Formula & Symmetry & Case & measured & Theory & Result \\
\hline
orthorhombic Ti$_{2}$IrRh$_{3}$Sn$_{2}$ intermetallic & C222 & - & - & r2SCAN & energy of formation -0.76 eV/atom \\
ε-FeSi & - & - & formation enthalpy = -80.4 kJ/mol, or -0.417 eV/atom (cubic) & PBE & energy of formation -0.51 eV/atom \\
trigonal AlSiSe$_{3}$ & P-31m & p-type carriers & - & r²SCAN + spin-orbit coupling & Seebeck coefficient at 600 K (doping 1e+18 per cm³) 730 μV/K; Seebeck coefficient at 600 K (doping 1e+19 per cm³) 531 μV/K; Seebeck coefficient at 600 K (doping 1e+20 per cm³) 332 μV/K; Seebeck coefficient at 600 K (doping 1e+21 per cm³) 132 μV/K \\
hexagonal yttrium magnesium nitride Y$_{2}$MgN & P6$_{3}$/mmc & - & - & r2SCAN & states at the Fermi level per eV per atom of its element (Y 4d) 0.61; states at the Fermi level per eV per atom of its element (N 2p) 0.055 \\